Task: estimate the DFT (r2SCAN) result for Ga₃Zn₄Sr [No. 123].
Answer: bulk modulus B 64 GPa